Compound	Space group	Functional	Energy offset between the first and second valence bands [eV]
Tb2S3	Pnma	r2SCAN meta-GGA	0.23
CsP5	Pmc21, no. 26	r2SCAN+rVV10	0.00
NaLiPdO2	Imm2, no. 44	r2SCAN meta-GGA	1.23
K2ThBr4Cl2	C2/m, no. 12	r2SCAN+rVV10	0.08
Rb2ZnI4	P21/m	r2SCAN+rVV10	0.03
Rb4Cl3F	Cmmm	r2SCAN+rVV10	0.03
C14H15NO3	P21, no. 4	r2SCAN+rVV10	0.06
PbSb2O6-type strontium metaantimonate	P-31m, no. 162	r2SCAN meta-GGA	0.09
Hf15SiO32	P1, no. 1	r2SCAN meta-GGA	0.15
Li3Pm3ZrSe8	R-3m, no. 166	r2SCAN+rVV10	0.10
CsRb4CuP2	P63/mmc	r2SCAN+rVV10	0.00
YAuO2	R-3m, no. 166	r2SCAN meta-GGA	0.48
Pb3PoO4Br2	Amm2, no. 38	r2SCAN meta-GGA	0.27
RaBPO5	P3221, no. 154	r2SCAN meta-GGA	0.29
C10H7Br3N2O	P-1, no. 2	r2SCAN+rVV10	0.05
Cu9In11Se20	I-4, no. 82	r2SCAN+rVV10	0.90
Ca4S3Cl2	C2/m, no. 12	r2SCAN+rVV10	0.00
titanite-type CaSi2O5	C2/c, no. 15	r2SCAN meta-GGA	0.10
La2Ti4O11	C2/c, no. 15	r2SCAN meta-GGA	0.00
Cs2Mg2InCl7	I4/mmm, no. 139	r2SCAN+rVV10	0.67
PbPa2Se6	P-31m	r2SCAN+rVV10	0.65
defect chalcopyrite mercury gallium selenide	-	r2SCAN+rVV10	0.00
CsLi2SbS4	I-42m, no. 121	r2SCAN+rVV10	0.00
Ba2NbN3	C2/c, no. 15	r2SCAN meta-GGA	0.01